Calculated properties

Q: What does DFT-HSE06 give for Na4SiO4 in P-1, #2?
A: The calculated electronic band gap is 5.0 eV.

Q: What does DFT-r2SCAN give for ZrTiGa in P4/nmm?
A: The ε″ (interband, 3 eV) is 15 and the ε″ (interband, 5 eV) is 7.0.

Q: What does HISS give for tantalum substituting for titanium (next to 6 V) in Ti5V7 intermetallic in P-3m1, #164 (substituted fraction x = 1/15)?
A: The electronic density of states near the Fermi level (within about 0.4 eV) is 1.197 states/eV per atom.

Q: What does DFT-r2SCAN give for the strontium calcium oxide SrCa2O3 in P-3m1, #164?
A: The 11 component of the elastic stiffness tensor in Voigt notation is 199 GPa, the 12 component of the elastic stiffness tensor in Voigt notation is 60.2 GPa, the 13 component of the elastic stiffness tensor in Voigt notation is 61.6 GPa, the 33 component of the elastic stiffness tensor in Voigt notation is 204 GPa, the 44 component of the elastic stiffness tensor in Voigt notation is 75.5 GPa and the 14 component of the elastic stiffness tensor in Voigt notation is 3.2 GPa.

Q: What does r2SCAN+rVV10 give for ZrHSeCl in R3m?
A: The Bader partial charge averaged over Zr sites is 2.04 e, the Bader partial charge averaged over H sites is -0.54 e, the Bader partial charge averaged over Se sites is -0.83 e and the Bader partial charge averaged over Cl sites is -0.66 e.

Task: estimate the DFT-r2SCAN result for the vanadium nickel phosphide V5Ni4P4 in I4/m, #87.
Answer: ε″ (interband, 3 eV) 16 and ε″ (interband, 5 eV) 8.6

Q: What does r2SCAN+rVV10 give for the silver bromide Ag2Br3 in C2/m, #12?
A: The Ag 4d projected DOS at the Fermi level (states/eV per Ag atom) is 0.45 and the Br 4p projected DOS at the Fermi level (states/eV per Br atom) is 0.63.

Q: What does DFT-r2SCAN give for Tb4HfAl15 in R-3m?
A: The Fermi-level density of states g(EF) in the presence of SOC is 0.26 per eV per atom.

Q: What does r2SCAN+rVV10 give for Ba2SrBiN in P4/mmm?
A: The bulk-to-shear modulus ratio is 1.34, the longitudinal elastic wave velocity (vl) is 3.76 km s⁻¹, the vt is 2.30 km s⁻¹, the mean sound velocity vm is 2.54 km s⁻¹, the Debye temperature is 239 K and the minimal lattice thermal conductivity (k_min) is 0.46 W/(m·K).

Task: estimate the r2SCAN+rVV10 result for a-Hf-Zr-O (cation ratio Hf:Zr = 53:47) (remark: a learned potential made the glass).
Answer: mass density ρm 7.59 g/cc

Q: What does DFT-r2SCAN give for NiRuSn4 intermetallic in I4/mcm, #140?
A: The average volume per atom is 19 Å³/atom.

Task: estimate the r2SCAN+D3(BJ) result for a 2D slab of At2Br in C2, #5 (thickness of 3 layers).
Answer: electron effective mass 0.63 mₑ